When MgFeIr in Imma (spins up-down-up-down) is calculated with r²SCAN, the magnetic moment per atom is 0.0 Bohr magnetons per atom.
When CoPd2Sc4 in R-3m, #166 is calculated with r²SCAN, the magnetic moment per atom is 0.0 Bohr magnetons per atom.
We ran r²SCAN+rVV10 on GeSi7 in P-43m and found that its magnetic moment per atom is 0.0 Bohr magnetons per atom.
When BiO4W in P2_1, #4 is calculated with r²SCAN+U (remark: the magnetic order is undecided), the magnetic moment per atom is 0.2 Bohr magnetons per atom.